Simulation summary

DFT (r2SCAN) run on CaPb7Se8 (P4/mmm), well-separated dopants finished: minimum distance between the two calcium atoms = 6.156 angstrom